Computed values

zinc-blende Si₀.₅Ge₀.₅
functional: Tersoff (force field)
unit cell volume: 170.2 Å³
number of atoms in the cell: 8